{"formula": "ScHfSb", "sg": "P4/nmm", "xc": "r²SCAN", "unit cell volume (6 atoms) [Å³]": 137.0, "volume per atom [Å³]": 22.83}
{"formula": "W3Ti2Si2C7", "sg": "R3m", "xc": "PET-OMat-S (machine-learned potential)", "volume of the unit cell (hexagonal axes, Z = 3) [Å³]": 518.0}
{"formula": "LiIrSn2", "sg": "Cmcm", "xc": "r²SCAN", "unit cell volume (Z = 4) [Å³]": 321.8}
{"formula": "Al2VO5", "sg": "Cmcm", "xc": "HSE", "volume of the unit cell [Å³]": 319.4, "number of formula units Z": 4}
{"formula": "Cd5STe2Se2", "sg": "C2/m", "xc": "r²SCAN", "unit cell volume [Å³]": 492.7, "number of formula units Z": 2}
{"formula": "zinc thioindate (ZnIn2S4)", "sg": "I-4", "xc": "r2SCAN+rVV10", "unit-cell volume [Å³]": 331.1, "number of atoms in the cell": 14}
{"formula": "CuNi3Al6", "sg": "Amm2", "xc": "OFR2", "cell volume V [Å³]": 252.7, "number of atoms in the cell": 20}
{"formula": "Ga4SeS3", "sg": "Pm", "xc": "GGA-PBE", "remark": "doubtful: it relaxed to a cell whose proportions differ from the given one's by over 8%", "unit-cell volume [Å³]": 199.9, "number of atoms in the cell": 8}
{"formula": "bcc gold", "xc": "LDA", "unit cell volume (2 atoms) [Å³]": 33.44, "volume per atom [Å³]": 16.72}
{"formula": "VPdAu6", "sg": "P4/mmm", "xc": "r²SCAN", "unit-cell volume (Z = 1) [Å³]": 135.7, "volume per atom [Å³]": 16.96}
{"formula": "MnGa4", "sg": "Im-3m", "xc": "r²SCAN", "volume of the conventional unit cell (10 atoms) [Å³]": 172.7}
{"formula": "ZnGa2SiSb4", "sg": "I-42m", "xc": "r2SCAN+rVV10", "unit cell volume (16 atoms) [Å³]": 444.2}
{"formula": "AuCu4", "sg": "I4/mmm", "xc": "GGA-PBEsol", "unit cell volume (Z = 2) [Å³]": 125.6, "volume per atom [Å³]": 12.56}
{"formula": "Sc2HfRh2", "sg": "P-3m1", "xc": "r²SCAN", "unit cell volume [Å³]": 98.35, "number of atoms in the cell": 5}
{"formula": "WNiP2", "sg": "P6_3/mmc", "xc": "r²SCAN", "unit cell volume [Å³]": 107.3, "number of formula units Z": 2}
{"formula": "Ag3CoCu6Al2", "sg": "Cm", "xc": "HSE", "cell volume (24 atoms) [Å³]": 334.3}